Computed values

amorphous Al₀.₆₃Si₀.₂₇B₀.₁Ox; r2SCAN with HSE06's shift (remark: a learned potential made the glass); calculated band gap energy by the Tauc method 6.231 eV; refractive index at 633 nm 1.606
BaSr2NiS3O in C2/c; GAM (remark: doubtful: it includes the strain energy of another functional's geometry); mixing energy relative to BaSr₂NiO₄ and BaSr₂NiS₄ in the C2/c structure 90.77 meV per atom
rhombohedral LiBi(CO₃)₂ in R3̄, rhombohedral; DFT (r2SCAN); unsigned quadrupole coupling constant (QCC) of Bi 51.2 MHz; maximum bismuth nuclear quadrupole resonance (NQR) frequency 8.53 MHz; main component Vzz of the EFG tensor at C 3.91 ×10²¹ V/m²; ηQ(C) 0.00; main component Vzz of the EFG tensor at O 11.5 ×10²¹ V/m²; ηQ(O) 0.90
Pr4Cu2Te3 in C2/m; DFT (r2SCAN) (remark: 4f moments left out); total magnetic moment per atom 0.00 μ_B/atom
monoclinic Ag₂BiScS₄ in P2/m, monoclinic; DFT (r2SCAN); hull distance 39 meV per atom; E_coh 3.82 eV/atom; theoretical density 5.93 g/cc; ΔHf (incl. SOC) -0.793 eV/atom
tetragonal Ta₅AlSi₂ in I4/mcm, tetragonal; DFT (r2SCAN); electronic DOS at the Fermi energy 0.20 per eV per atom
cubic Ca₆Sn₂O in Fm3̄m, cubic; DFT (r2SCAN); hull distance 30 meV per atom; E_coh 3.66 eV/atom; theoretical density 3.45 g/cc; ΔHf (incl. SOC) -1.230 eV/atom
CaScAu4Al2 in R-3m; DFT (r2SCAN); main component Vzz of the EFG tensor at Ca -0.55 ×10²¹ V/m²; ηQ(Ca) 0.00; unsigned quadrupole coupling constant (QCC) of Ca 0.546 MHz; maximum calcium nuclear quadrupole resonance (NQR) frequency 0.117 MHz; main component Vzz of the EFG tensor at Sc -0.99 ×10²¹ V/m²; ηQ(Sc) 0.00
MgZn3Se4 in I-42m, electrons; r2SCAN with spin–orbit coupling; absolute Seebeck coefficient S(T = 600 K) at doping level N = 1e+18 cm⁻³ -345 μV K⁻¹; absolute Seebeck coefficient S(T = 600 K) at doping level N = 1e+19 cm⁻³ -163 μV K⁻¹; absolute Seebeck coefficient S(T = 600 K) at doping level N = 1e+20 cm⁻³ -50 μV K⁻¹
tetragonal La₂CoNi₃Ge₄ in P4̄m2, tetragonal; DFT (r2SCAN); intraband plasma frequency 2.75 eV; rms Fermi velocity ⟨v_F²⟩^(1/2) 2.92 ×10⁵ m/s; figure of merit ρ0λ 21.4 ×10⁻¹⁶ Ω m²; ωp,min 2.02 eV; highest plasma frequency ωp in any direction 3.05 eV; resistivity–mean free path product along the best axis 17.8 ×10⁻¹⁶ Ω m²
tetragonal CaLa₂SiN in P4/mmm, tetragonal; DFT (r2SCAN); intraband plasma frequency 3.36 eV; rms Fermi velocity ⟨v_F²⟩^(1/2) 4.94 ×10⁵ m/s; figure of merit ρ0λ 22.0 ×10⁻¹⁶ Ω m²; ωp,min 3.27 eV; highest plasma frequency ωp in any direction 3.41 eV; resistivity–mean free path product along the best axis 21.2 ×10⁻¹⁶ Ω m²
rhombohedral DyCd₂SbO₆ in R3, rhombohedral; DFT (r2SCAN); electron effective mass 0.30 m0
Co(0001)/1L PbI₂ contact; r2SCAN+rVV10 with HSE06 band edges (remark: the sheet didn't stay whole; this method failed a lab check: a barrier's change between two contacts, against spectra); φBp 2.013 eV
tetragonal Ti₄Co₅Ga in P4/mmm, tetragonal; DFT (r2SCAN); main component Vzz of the EFG tensor at Ga -5.06 ×10²¹ V/m²; ηQ(Ga) 0.00; unsigned quadrupole coupling constant (QCC) of Ga 20.9 MHz; maximum gallium nuclear quadrupole resonance (NQR) frequency 10.5 MHz
monoclinic C₈H₇ClN₂ in C2/c, monoclinic; r2SCAN with spin–orbit coupling; r2SCAN-calculated gap including spin-orbit effects 3.50 eV
monoclinic HfPbSi₂CGe₃ in Cm, monoclinic; DFT-PBEsol; DOS near EF (about ±0.2 eV) 0.255 states/eV per atom; Hill shear modulus 31.40 GPa; aggregate Young's modulus Y (VRH) 81.73 GPa; Poisson's ratio (Voigt–Reuss–Hill average) 0.301; polycrystalline P-wave velocity 4.011 km/s; isotropic aggregate VS 2.138 km/s
monoclinic Cs₂BaHgBr₆ in P2₁/c, monoclinic; r2SCAN+rVV10; hull distance 61 meV per atom; E_coh 3.06 eV/atom; theoretical density 4.62 g/cc; ΔHf (incl. SOC) -1.709 eV/atom
rhombohedral KRhTe₂ in R3m, rhombohedral; DFT (r2SCAN); lattice parameter along the a axis 4.098 Å; c-axis lattice parameter 23.33 Å
rhombohedral Sb₂Te₂S in R3̄m, rhombohedral, F on the Te site (F_Te), at the allowed chemical potentials that minimize its formation energy; r2SCAN+rVV10 with HSE06 band edges; defect formation energy E^f for a mid-gap Fermi level 0.97 eV
trigonal Ba₃CaNb₂O₉ in P3̄m1, trigonal, (011̄2) slab, top layer a half layer of O, then BaNb, from the bulk band edges; hybrid DFT (HSE06); surface IP 6.24 eV
hexagonal PdSn in P6₃/mmc, hexagonal, (101̄0) slab, 14.1 Å slab; PET-MAD-S 1.6 (machine-learned potential); surface formation energy 0.92 J m⁻²
rhombohedral LaCdPS in R3̄m, rhombohedral, shear strain of +5.4% between the [0001] and [11̄00] directions; SOGGA; electron effective mass 0.22 m0
orthorhombic Hg₂MnPN₄ in Fmm2, orthorhombic; DFT (r2SCAN); total magnetic moment per atom 0.00 μ_B/atom
monoclinic Pd₈AgSe₂ in Cm, monoclinic; DFT (r2SCAN); Pd 4d contribution to N(EF) in states per eV per Pd atom 0.45; Ag 4d contribution to N(EF) in states per eV per Ag atom 0.081; Se 4p contribution to N(EF) in states per eV per Se atom 0.52
rhombohedral Ag₂Mn(BO₃)₂ in R3̄, rhombohedral; r2SCAN+U; maximum spin moment within an atomic sphere 2.70 μ_B
alpha-BaZn₂As₂ in Pnma, orthorhombic; r2SCAN shifted to the HSE06 gap; refractive index n along [100] at λ = 589 nm 4.21; refractive index nb at 589 nm 3.91; refractive index nc at 589 nm 4.39
TlSn2VF8 in P-1; r2SCAN+U shifted to the HSE06 gap; principal index of refraction at λ = 589 nm with vibration direction 44° from c 1.78; RI at 589 nm (vibration direction 35° from a) 1.81; principal index of refraction at λ = 589 nm with vibration direction 46° from c 1.92
CsClF2 in R-3m, neutral Cl vacancy, 32-atom cell; DFT-PBEsol; total magnetization of the cell 1 μ_B; largest atomic spin magnetic moment 0.171 μ_B
ZnSe, H–vacancy complex (Hᵢ–V_Se); hybrid DFT (HSE06); pair binding energy (Fermi level at the valence band maximum, positive means attraction) -0.65 eV; pair binding energy (Fermi level in the middle of the gap, positive means attraction) 1.76 eV; pair binding energy (Fermi level at the conduction band minimum, positive means attraction) 1.54 eV; pair binding energy (neutral defects, positive means attraction) 1.97 eV
monoclinic Ba₂AuIn₃ in Cm, monoclinic; hybrid DFT (HSE06); mean atomic volume 31.3 A^3/atom
YInSn2Br8 in P2/m; hybrid DFT (HSE06); calculated smallest direct gap 2.72 eV; calculated SOC-corrected band gap 2.37 eV; calculated SOC-corrected minimum direct gap 2.65 eV
2H-MoS2 in P63/mmc, F on S's site next to a vacancy of Mo; hybrid DFT (HSE06) (remark: shallow levels aren't counted); highest stable q 0 e; min. stable charge state -2 e